DFT results

Formula; Symmetry; System; Theory; Remark; Computed smallest valence-to-conduction band gap at the same k-point [eV]
ordered AlP0.6As0.4; No. 160; biaxially strained by -1.2% in the (0001) plane; rSCAN; -; 2.660
tin platinum sulfide SnPt3S8; No. 12; biaxially strained by +1.2% in the (100) plane; HSE06; -; 1.735
lithium ytterbium silver phosphide LiYbAg2P2; No. 164; -; BEEF-vdW; "doubtful: differences from other cells or methods may come from unequal k-meshes, smearings or other settings; 4f levels left out"; 0.616
Hg5ZnSe2Te4; No. 156; -; M05; -; 0.971